Formula & Symmetry & Method & Remark & Total spin moment [μB per formula unit] \\
\hline
perovskite calcium hafnate & - & DFT-PBE & - & 0.00 \\
Cr2SnGe & P-3m1 & DFT-r2SCAN & - & 0.00 \\
monoclinic CoPd$_{4}$PtSi$_{3}$ & Pm & DFT-PBEsol & another spin order may be lower & 0.77 \\
cubic AlO$_{6}$RuSr$_{2}$ & Fm$\bar{3}$m & DFT-PBEsol & not the ground state & 2.42 \\
CsPt2S3 & R-3m & r2SCAN+rVV10 & - & 0.00 \\
Sn7O8 & P21/c & DFT-r2SCAN & - & 0.00 \\
tetragonal GaMnSm & P4/nmm & DFT-PBEsol & another spin order may be lower & 8.78 \\
tetragonal Au$_{12}$Mn$_{3}$Sc & P4/mmm & DFT-PBEsol & not the ground state & 13.31 \\
antiperovskite Pr3InN & Pm-3m & DFT-PBE & 4f moments left out & 0.00 \\
monoclinic AgIP$_{8}$ & P2$_{1}$/m & DFT-r2SCAN & - & 0.00 \\
hexagonal C$_{2}$Cr & P6/mmm & DFT-PBEsol & not the ground state & 1.99 \\
tetragonal LiAlO$_{2}$ (lithium aluminum oxide) & I4$_{1}$/amd & DFT-r2SCAN & - & 0.00 \\
monoclinic AsFZr & P2$_{1}$/c & r2SCAN+rVV10 & - & 0.00 \\
rhombohedral Mg$_{4}$Se$_{5}$Zn & R3m & HSEsol & - & 0.00 \\
Lu4NbV3Si4 & I-42m & BEEF-vdW & another spin order may be lower & 2.16 \\
rhombohedral S$_{2}$Sb$_{2}$Se & R$\bar{3}$m & r2SCAN+D4 & - & 0.00 \\
orthorhombic NiSn$_{2}$Sr & Cmcm & DFT-r2SCAN & - & 0.00 \\
cubic K$_{2}$TiBr$_{6}$ (potassium hexabromotitanate) & Fm$\bar{3}$m & r2SCAN+rVV10 & - & 0.00 \\
tetragonal BaPdS & I4/mmm & DFT-r2SCAN & - & 0.00 \\
monoclinic CoCr$_{2}$O$_{6}$Tl & C2/m & DFT-r2SCAN & - & 0.00 \\
pyroxene Ge$_{2}$NaO$_{6}$V & - & r2SCAN+U & - & 0.00 \\
TiCr3B4 & Cm & DFT-r2SCAN & - & 0.00 \\
Sr2Al2O5 & P-1 & DFT-r2SCAN & - & 0.00 \\
full-Heusler FeRh$_{2}$Sn & Fm$\bar{3}$m & DFT-r2SCAN & - & 0.00 \\